Calculated properties

hexagonal NbCrP [P-62m, no. 189]
functional: DFT-r2SCAN
mean Bader basin volume V_Bader of Nb: 13.6 Å^3
mean Bader basin volume V_Bader of Cr: 10.6 Å^3
mean Bader basin volume V_Bader of P: 16.7 Å^3